* Fe2Al3Sn (Fd-3m, #227): HSE06 formation energy 0.39 eV per atom